Calculated properties

Na2CaHfO4 [Cm] by r2SCAN meta-GGA -> cell volume V 202.6 Å³, number of formula units Z 2, volume per atom 12.66 Å³
Li2HgPbO4 [I-42m] by SevenNet-0 (machine-learned potential) (remark: doubtful: it relaxed to a cell whose proportions differ from the given one's by over 8%) -> cell volume V 230.4 Å³, number of formula units Z 2
Ca3W2O9 [R-3c] by MACE-MPA-0 (machine-learned potential) -> cell volume V (hexagonal axes, 84 atoms) 1112 Å³
Ag2CoSiO4 [I-42m] by r2SCAN+rVV10 -> cell volume V 202.9 Å³, number of formula units Z 2
Cu3Pt [Fm-3m] by DFT (PBE) -> cell volume V 209.2 Å³, number of atoms in the cell 16
MoNb2W3 [P4/mmm] by SG4 -> cell volume V 97.09 Å³, number of formula units Z 1, volume per atom 16.18 Å³
HfAlS2 [R-3m] by MS1 -> cell volume V (hexagonal axes, 12 atoms) 246.4 Å³
Mn5Pb2Al [I4/mmm] by HSE03 (remark: doubtful: it relaxed to a cell whose proportions differ from the given one's by over 8%) -> cell volume V 321.4 Å³, number of formula units Z 2, volume per atom 20.09 Å³
Cu2ZnGeS3Te [Cm] by r2SCAN meta-GGA -> cell volume V (16 atoms) 327.4 Å³, volume per atom 20.46 Å³
Be2(BF4)F3 [Imm2] by r2SCAN meta-GGA -> cell volume V (80 atoms) 1271 Å³, volume per atom 15.89 Å³
BiSbSSeTe [Pm] by rev-vdW-DF2 -> cell volume V 292.6 Å³, number of formula units Z 2
ScInN2 [P4/mmm] by PET-MAD-S 1.6 (machine-learned potential) -> cell volume V 47.93 Å³, number of atoms in the cell 4